MgTe [F-43m] / a model fitted to full electron-phonon transport (PBEsol, on bands fitted to HSE06's, with spin-orbit coupling) / optimal orientation-averaged p-type S²σ from a model fitted to full e-ph matrix elements 7.1 μW/(cm K²)